Calculated properties

Nb₂Ru₃Al (space group Cmmm, orthorhombic) by GGA-PBEsol → formation energy -0.44 eV/atom
Fe₂NbSb (space group P4/mmm, tetragonal) by r2SCAN+rVV10 → formation energy 0.12 eV/atom
Cs₂TlPb₂F₇ (space group C2/m, monoclinic) by r2SCAN meta-GGA → formation energy -2.51 eV/atom
C₂₀H₁₆F₈I₄O₄ (space group P1̄, triclinic) by r2SCAN+rVV10 → formation energy -0.40 eV/atom